crystal	symmetry	method	result
CdZn3S4	R3m	Stillinger-Weber (force field)	unit cell volume (hexagonal axes) 503.1 Å³; number of formula units Z 3
monoclinic BiSb3Te6	#6	MACE-MPA-0+D3(BJ) (machine-learned potential)	unit cell volume (Z = 1) 321.8 Å³
cubic S2Ti	-	MACE-MPA-0 (machine-learned potential)	unit cell volume 963.3 Å³; number of formula units Z 16
triclinic GeHg3O4	#1	MACE-MPA-0+D3(BJ) (machine-learned potential)	unit cell volume (Z = 1) 143.2 Å³; volume per atom 17.89 Å³